CuMgVO₄ (copper magnesium vanadium oxide) in Cmcm, orthorhombic, aluminum replacing magnesium, at the allowed chemical potentials that minimize its formation energy | r2SCAN with HSE06 band edges (remark: further charges may be stable) | defect formation energy at the valence band maximum (q = +1) -0.30 eV | defect formation energy at the valence band maximum (q = 0) 1.64 eV
intermetallic Ti₂FeRu in Fm3̄m, cubic | DFT (r2SCAN) | cell volume per atom 13.6 Å3/atom
SrMg3(CO3)4 in R32 | DFT (r2SCAN) | vibrational free energy at 50 K 107 meV per atom | vibrational free energy at 100 K 106 meV per atom | vibrational free energy at 200 K 99 meV per atom | vibrational free energy at 298 K 86 meV per atom | vibrational free energy at 600 K 17 meV per atom | vibrational free energy at 1000 K -123 meV per atom
NbPd2Se3 in P21/m | r2SCAN+rVV10 | calculated 1L band gap 0.00 eV
intermetallic La₅Ru₃Ga₂ in I2₁3, cubic, germanium replacing gallium, 1 out of 8 | SevenNet-0 (machine-learned potential) | substitution energy -0.27 eV
La₂CrMoO₈ (lanthanum chromium molybdenum oxide) in C2, monoclinic | PBEsol+U | net spin moment 0.17 Bohr magnetons per atom
double perovskite Sr₂InTaO₆, oxygen vacancy, 4e (0.33, 0.23, 0.04) | DD-RSH-CAM (remark: further charges may be stable) | (2+/1+) defect level above the top of the valence band 4.06 eV | (2+/1+) defect level below the bottom of the conduction band 3.18 eV | (1+/0) defect level above the top of the valence band 4.17 eV | donor ionization energy (1+/0) 3.07 eV
Sc₅Bi₃S (scandium bismuth sulfide) in P6₃/mcm, hexagonal, (112̄2) slab, terminated by Bi over 2 Sc | DFT (r2SCAN) | isotropic surface stress f (tensile positive) 1.1 N/m
Zn2GeO4 in R-3 | DFT (r2SCAN) | net spin moment 0.00 Bohr magnetons per atom
intermetallic Pd₃PtCu₃ in R3̄, rhombohedral | DFT (r2SCAN) | free-carrier plasma energy without interband screening 3.82 eV | smallest eigenvalue of the unscreened plasma frequency tensor 3.46 eV | plasmonic figure of merit −ε′/ε″ at 633 nm 0.61 | percentage of solar radiation absorbed by an opaque slab 31 % | visible light transmittance of a 10 nm film 24 % | width of the energy range where the principal components of Re ε differ in sign 0.00 eV
Cu5Ge2 in Cmcm | DFT (r2SCAN) | DOS at EF 0.34 per eV per atom
YBi₂InO₆ (yttrium bismuth indium oxide) in P2₁/c, monoclinic, holes in the valence band | r2SCAN with spin–orbit coupling | maximum power factor divided by relaxation time at 300 K 18 ×10¹⁰ W/(m K² s)